DFT results

r2SCAN predicts that Rh2PrGe2 (I4/mmm) has a Pr 5d PDOS at E_F (states/eV/Pr atom) of 0.83, a Rh 4d PDOS at E_F (states/eV/Rh atom) of 0.56, a Ge 4s PDOS at E_F (states/eV/Ge atom) of 0.027 and a Ge 4p PDOS at E_F (states/eV/Ge atom) of 0.29.

r2SCAN gives Ag3PtF7 (Cm) (remark: signs depend on the cell's orientation) a piezoelectric stress coefficient e31 of -0.24 C/m2, a piezoelectric stress coefficient e32 of 0.03 C/m2, a piezoelectric stress coefficient e33 of -0.32 C/m2 and a piezoelectric stress coefficient e35 of 0.12 C/m2.

r²SCAN shifted to the HSE06 gap+SOC predicts that LiAg2Bi3S6 (C2/m) has a refractive index in the long-wavelength limit of 3.81, a high-frequency relative permittivity of 14.5, a real part of the complex refractive index at 589 nm of 4.61, a long-wavelength birefringence of 0.267, a double refraction for 589 nm light of 0.187 and a direct absorption onset at α = 1 μm⁻¹ of 1.39 eV.

r2SCAN gives Ga3AgLa2 (P3m1) an average interband ε₂ between 800 and 2500 nm of 36.

r²SCAN+U predicts that Mn2LiNa3O6 (C2/m) has a hole eff. mass (b direction) of 7.1 mₑ, an effective hole mass along a direction 5° from the a axis of 8.2 mₑ and an effective mass of holes at 5° to the ab-plane normal of 13 mₑ.

r2SCAN predicts that IrRhCo2 (I-4m2) has a reflectance (λ = 450 nm) of 71 %, a reflectance (λ = 550 nm) of 71 %, a reflectance (λ = 633 nm) of 68 % and a reflectance (λ = 650 nm) of 67 %.

r²SCAN+rVV10 gives C3H2N2O3 (P21/c) a m_e* along a of 1.1 mₑ and a m_e* along b of 41 mₑ.

r2SCAN predicts that NiCr2B2 (Immm) (at 600 kelvin) has a 50% quantile of the κ_L-weighted phonon frequency distribution for a 100 nm grain size of 157 cm⁻¹ and a 90% quantile of the κ_L-weighted phonon frequency distribution for a 100 nm grain size of 257 cm⁻¹.

r²SCAN+U+rVV10 predicts that CoPO3F·3H2O (P-1) has an E_hull of 3 meV atom⁻¹ and a ρ of 2.67 g/cm3.

r²SCAN+U predicts that Cr2Ba2KF11 (I4/mmm) has a K-site V_zz of -0.90 ×10²¹ V/m², an EFG asymmetry (K) of 0.00, a K quadrupolar coupling constant C_Q (absolute value) of 1.32 MHz, a highest nuclear quadrupole resonance frequency of potassium of 0.659 MHz, a Ba-site V_zz of -3.54 ×10²¹ V/m² and an EFG asymmetry (Ba) of 0.00.

r2SCAN predicts that perovskite IrSrO3 (remark: may be too low, without LO-TO splitting) has a largest phonon frequency in the Brillouin zone of 618 cm⁻¹.

r²SCAN+rVV10 predicts that Nb4PtCo2Se12 (C2/m) has a shortest distance between atoms in adjacent layers of 3.47 Å.

r2SCAN predicts that Al3RhY2 (R-3m) has an unscreened intraband plasma energy of 3.91 eV, a lowest plasmon frequency of 14.75 eV, a plasmonic FOM (−Re ε/Im ε) at 633 nm of 0.52, a solar absorptance at zero transmittance of 39 %, a visible light transmission (VLT) through a 10 nm film of 33 % and an energy width ΔE of the hyperbolic window of 0.00 eV.

BEEF-vdW predicts that IrCe2Ge (P21/m) (remark: doubtful: it includes the strain energy of another functional's geometry) has a ΔE_f of -0.74 eV per atom.

PBEsol predicts that stannite-type ZnCu2GeTe4 (ε = -4.5% along [110], all other strain components zero) (remark: without LO-TO splitting) has a top zone-centre optical mode of 235 cm⁻¹.

r2SCAN gives C on Si's site next to a vacancy of Si in 3C-SiC (F-43m) (remark: C_Si–v_Si can rearrange into a lower defect; v_Si can rearrange into a lower defect) an E_bind (energy released on pairing) for C(Si)⁰ + V(Si)⁰ ⇌ (C(Si)–V(Si))⁰ of 0.44 eV and an E_bind (energy released on pairing) for C(Si)⁰ + V(Si)⁻ ⇌ (C(Si)–V(Si))⁻ of 0.32 eV.

HSE06+D3(BJ) gives InAsS3 (Cmc21) a lowest optical phonon frequency at Γ (imaginary shown as negative) of 35.12 cm⁻¹.

HSE06+SOC gives CaPo (Fm-3m) a S_undoped(900 K) of -61 uV/K.

r²SCAN+U gives manganese hexafluorosilicate (R-3) a net magnetization of 0.00 Bohr magnetons per atom.

r²SCAN+rVV10 predicts that AuBa4Se3 (Pmmm) has a saturation magnetization of 0.016 T and a spin polarization at the Fermi level of 15 %.

r²SCAN+U gives NiAl3O8H4 (P21) a bulk modulus B of 146 GPa.

HSE06 gives ThLuCaB3N6 (P-1) a calculated E_g (direct) of 3.20 eV and a calculated electronic band gap E_g with SOC included of 3.13 eV.

r2SCAN predicts that YSc2Mg5 (I4/mmm) has an ε″ (interband, 0.5 eV) of 61, an ε″ (interband, 0.75 eV) of 49, an ε″ (interband, 1 eV) of 32, an ε″ (interband, 1.25 eV) of 24, an ε″ (interband, 1.5 eV) of 19 and an ε″ (interband, 2 eV) of 18.

r²SCAN+rVV10 predicts that Mo2NbFeSe8 (Pmm2) has an average volume of iron atoms by Bader partitioning of 10.8 Å^3, an average volume of niobium atoms by Bader partitioning of 13.1 Å^3, an average volume of molybdenum atoms by Bader partitioning of 13.9 Å^3 and an average volume of selenium atoms by Bader partitioning of 24.6 Å^3.